Calculated properties

compound	symmetry	functional	result
HfMnAu6	C2/m, No. 12	DFT (r2SCAN)	plasma frequency 4.58 eV; rms Fermi velocity 6.54 ×10⁵ m/s; resistivity times mean free path 16.3 ×10⁻¹⁶ Ω m²; lowest plasma frequency 3.97 eV; highest plasma frequency 5.07 eV; resistivity times mean free path along best axis 13.3 ×10⁻¹⁶ Ω m²
tetragonal calcium disilicide	-	DFT (r2SCAN)	plasma frequency 4.08 eV; rms Fermi velocity 7.12 ×10⁵ m/s; resistivity times mean free path 22.0 ×10⁻¹⁶ Ω m²; lowest plasma frequency 3.17 eV; highest plasma frequency 4.46 eV; resistivity times mean free path along best axis 19.2 ×10⁻¹⁶ Ω m²
Sc5CuGa4	P4/mmm, No. 123	DFT (r2SCAN)	plasma frequency 3.03 eV; rms Fermi velocity 3.20 ×10⁵ m/s; resistivity times mean free path 21.3 ×10⁻¹⁶ Ω m²; lowest plasma frequency 2.29 eV; highest plasma frequency 3.34 eV; resistivity times mean free path along best axis 19.6 ×10⁻¹⁶ Ω m²
Ti9Ga2Al	P4/mmm	DFT (r2SCAN)	plasma frequency 2.73 eV; rms Fermi velocity 2.30 ×10⁵ m/s; resistivity times mean free path 16.1 ×10⁻¹⁶ Ω m²; lowest plasma frequency 2.68 eV; highest plasma frequency 2.83 eV; resistivity times mean free path along best axis 15.5 ×10⁻¹⁶ Ω m²
PaTcIn	C2/m, No. 12	DFT (r2SCAN)	plasma frequency 2.44 eV; rms Fermi velocity 2.98 ×10⁵ m/s; resistivity times mean free path 26.5 ×10⁻¹⁶ Ω m²; lowest plasma frequency 2.13 eV; highest plasma frequency 2.78 eV; resistivity times mean free path along best axis 20.4 ×10⁻¹⁶ Ω m²
Sr2GaSn6	Amm2, No. 38	DFT (r2SCAN)	plasma frequency 4.16 eV; rms Fermi velocity 8.07 ×10⁵ m/s; resistivity times mean free path 24.7 ×10⁻¹⁶ Ω m²; lowest plasma frequency 2.23 eV; highest plasma frequency 5.04 eV; resistivity times mean free path along best axis 18.0 ×10⁻¹⁶ Ω m²
Ca4Zn3Ga5	Pm, No. 6	DFT (r2SCAN)	plasma frequency 3.56 eV; rms Fermi velocity 5.42 ×10⁵ m/s; resistivity times mean free path 23.2 ×10⁻¹⁶ Ω m²; lowest plasma frequency 2.80 eV; highest plasma frequency 4.45 eV; resistivity times mean free path along best axis 14.7 ×10⁻¹⁶ Ω m²
FrCo5Se8	C2/m	DFT (r2SCAN)	plasma frequency 0.39 eV; rms Fermi velocity 1.41 ×10⁵ m/s; resistivity times mean free path 508 ×10⁻¹⁶ Ω m²; lowest plasma frequency 0.33 eV; highest plasma frequency 0.44 eV; resistivity times mean free path along best axis 408 ×10⁻¹⁶ Ω m²
BaZnGa3	I-4m2, No. 119	DFT (r2SCAN)	plasma frequency 4.82 eV; rms Fermi velocity 7.78 ×10⁵ m/s; resistivity times mean free path 17.1 ×10⁻¹⁶ Ω m²; lowest plasma frequency 4.21 eV; highest plasma frequency 5.11 eV; resistivity times mean free path along best axis 15.4 ×10⁻¹⁶ Ω m²
Ti2Mn3Fe	R-3m, No. 166	DFT (r2SCAN)	plasma frequency 2.83 eV; rms Fermi velocity 2.98 ×10⁵ m/s; resistivity times mean free path 21.4 ×10⁻¹⁶ Ω m²; lowest plasma frequency 2.78 eV; highest plasma frequency 2.91 eV; resistivity times mean free path along best axis 20.2 ×10⁻¹⁶ Ω m²
MgAg2Zn2	C2/m, No. 12	DFT (r2SCAN)	plasma frequency 7.60 eV; rms Fermi velocity 12.2 ×10⁵ m/s; resistivity times mean free path 10.9 ×10⁻¹⁶ Ω m²; lowest plasma frequency 6.86 eV; highest plasma frequency 8.43 eV; resistivity times mean free path along best axis 9.08 ×10⁻¹⁶ Ω m²
V4Al41	F-43m	DFT (r2SCAN)	plasma frequency 2.21 eV; rms Fermi velocity 2.73 ×10⁵ m/s; resistivity times mean free path 32.1 ×10⁻¹⁶ Ω m²